Simulation summary

According to r2SCAN, LiFe4N4 [P21/m] has a unit cell volume of 193.5 Å³ and a number of formula units Z of 2.